Computed values

Crystal  Space group  Theory  Result
RbAgO  I4/mmm  DFT (PBEsol)  conventional cell volume (Z = 8) 572.3 Å³
Ti4AlN3 MAX phase  -  r2SCAN meta-GGA  conventional cell volume (Z = 2) 180.0 Å³
ordered ZrGa0.5Al1.5  R-3m, no. 166  DFT (PBEsol)  conventional cell volume (hexagonal axes, 18 atoms) 307.3 Å³
SnGe  P63mc, no. 186  RPBE  conventional cell volume 123.1 Å³; number of formula units Z 2
WKO3  Pm-3m, no. 221  r²SCAN+rVV10  conventional cell volume 60.23 Å³; number of atoms in the cell 5
Li2MgAs2  R-3m  r²SCAN+rVV10  conventional cell volume (hexagonal axes, Z = 3) 258.6 Å³
PbIn3Ru2  Fmmm, no. 69  r²SCAN+SOC  conventional cell volume (Z = 4) 517.3 Å³; volume per atom 21.56 Å³
Cd2GeTe4  I-4, no. 82  HSE06+D3  conventional cell volume 436.2 Å³; number of atoms in the cell 14
Ru2EuSi2  I4/mmm, no. 139  HSE12  conventional cell volume (10 atoms) 177.6 Å³
PbPd3  Pm-3m, no. 221  r2SCAN meta-GGA  conventional cell volume 67.68 Å³; number of atoms in the cell 4; volume per atom 16.92 Å³
Al3In  I4/mmm  PET-MAD-S 1.6 (machine-learned potential)  conventional cell volume 146.0 Å³; number of formula units Z 2
Cu23O12  P-1  r2SCAN meta-GGA  conventional cell volume (35 atoms) 445.9 Å³